1. V₄Mo₃Ru (space group #123): PBEsol+SOC density of states within about 0.2 eV of the Fermi level 0.636 states/eV per atom
2. Y₂TaCo₂ (space group #71), +3% isotropic strain within the (001) plane: PBEsol density of states within about 0.2 eV of the Fermi level 0.913 states/eV per atom, energy relative to the unstrained cell 21.29 meV/atom, mean in-plane stress, positive in tension 5.780 GPa